PbBiO2F (#156) by r2SCAN+rVV10 -> cohesive energy (E_coh) 4.13 eV atom⁻¹, crystallographic density Dx 9.36 g/cc, formation energy with SOC -1.538 eV atom⁻¹
Rb3HCl2 (P-3m1) by AFQMC -> cohesive energy (E_coh) 2.791 eV atom⁻¹
PaBr11 (#2) by r2SCAN+rVV10 -> cohesive energy (E_coh) 2.70 eV atom⁻¹, crystallographic density Dx 4.33 g/cc, formation energy with SOC -0.773 eV atom⁻¹
LaCeCd2As2O2 (#99) by r2SCAN -> cohesive energy (E_coh) 4.66 eV atom⁻¹, crystallographic density Dx 6.94 g/cc
BaSrH2N2 (#38) by AFQMC -> cohesive energy (E_coh) 3.708 eV atom⁻¹
RbHSe (rubidium hydrogen selenide) (#2) by AFQMC -> cohesive energy (E_coh) 2.768 eV atom⁻¹
Cs2NpTe3 (#63) by r2SCAN+rVV10 -> cohesive energy (E_coh) 3.53 eV atom⁻¹, crystallographic density Dx 5.24 g/cc, formation energy with SOC -1.180 eV atom⁻¹
Sr4Ag (#43) by r2SCAN -> cohesive energy (E_coh) 2.09 eV atom⁻¹, crystallographic density Dx 3.07 g/cc
NaPuI4 (#12) by r2SCAN+rVV10 -> cohesive energy (E_coh) 3.19 eV atom⁻¹, crystallographic density Dx 5.25 g/cc, formation energy with SOC -1.383 eV atom⁻¹
GeO (P4/nmm) by AFQMC -> cohesive energy (E_coh) 4.341 eV atom⁻¹